We ran DFT-HSE06 on triclinic Bi12 F1 O27 Pd1 Ta3 (No. 1) and found that its calculated band gap including spin-orbit coupling is 1.84 eV, its mass density is 9.05 g/cm³ and its E_compound − E_competing phases is 49 meV atom⁻¹.

When monoclinic ordered AuAlS0.5Se1.5 (No. 5) is calculated with SOGGA11 (remark: doubtful: it relaxed to a cell whose proportions differ from the given one's by over 8%), the static dielectric constant is 7.8.

We ran DFT-r2SCAN on La2Rh3InGe4 (P-4m2) and found that its absorptive part ε_2 of the interband dielectric function averaged from 800 to 2500 nm is 30.

When orthorhombic La1 Mn4 Si2 (No. 65) is calculated with DFT-r2SCAN, the bulk modulus is 82 GPa.

We ran DFT-r2SCAN on CsNaGe2 (P21/c) and found that its hull distance is 0.0 meV atom⁻¹, its cohesive energy per atom is 2.66 eV per atom and its mass density is 3.87 g/cm³.

We ran DFT-r2SCAN on La2RhAg (R3m) and found that its real permittivity ε′ at 633 nm is 0.51 and its imaginary permittivity ε″ at 633 nm is 17.

We ran DFT-r2SCAN on hexagonal ordered ZnW0.5Mo0.5N2 (No. 187) and found that its valence-band separation E_v1 − E_v2 is 1.05 eV.

When monoclinic Co1 O4 Te1 (No. 10) is calculated with r2SCAN+U+rVV10, the F_vib(50 K) is 71 meV atom⁻¹, the F_vib(100 K) is 70 meV atom⁻¹, the F_vib(200 K) is 62 meV atom⁻¹, the F_vib(298 K) is 47 meV atom⁻¹, the F_vib(600 K) is -35 meV atom⁻¹ and the F_vib(1000 K) is -197 meV atom⁻¹.